{"compound": "ScRhP", "space_group": "P-62m", "method": "r²SCAN, harmonic, at constant volume", "isochoric heat capacity at 298 K from r2SCAN harmonic lattice dynamics [J/(mol K)]": 67.5}
{"compound": "Ga2O6Sr3", "space_group": "No. 139", "method": "r²SCAN, harmonic, at constant volume", "isochoric heat capacity at 298 K from r2SCAN harmonic lattice dynamics [J/(mol K)]": 228}
{"compound": "HfO3Ra", "space_group": "No. 221", "method": "r²SCAN, harmonic, at constant volume", "isochoric heat capacity at 298 K from r2SCAN harmonic lattice dynamics [J/(mol K)]": 104.5}
{"compound": "CsF6NaSn", "space_group": "No. 60", "method": "r²SCAN, harmonic, at constant volume", "isochoric heat capacity at 298 K from r2SCAN harmonic lattice dynamics [J/(mol K)]": 194.4}
{"compound": "F10Hf2O2Rb4", "space_group": "No. 12", "system": "element: O", "method": "r²SCAN+rVV10, harmonic, at constant volume", "isochoric heat capacity at 298 K from r2SCAN harmonic lattice dynamics [J/(mol K)]": 387}
{"compound": "Ti3Zn3O", "space_group": "Fd-3m", "method": "r²SCAN, harmonic, at constant volume", "isochoric heat capacity at 298 K from r2SCAN harmonic lattice dynamics [J/(mol K)]": 155.4}
{"compound": "Ga4GeSb2Te", "space_group": "No. 121", "method": "r²SCAN+rVV10, harmonic, at constant volume", "isochoric heat capacity at 298 K from r2SCAN harmonic lattice dynamics [J/(mol K)]": 189.6}
{"compound": "Ba5In2Sb6", "space_group": "Pbam", "method": "r²SCAN, harmonic, at constant volume", "isochoric heat capacity at 298 K from r2SCAN harmonic lattice dynamics [J/(mol K)]": 318}